Task: estimate the DFT-PBEsol result for InAl2BP4 (Imm2).
Answer: ΔHf 0.06 eV atom⁻¹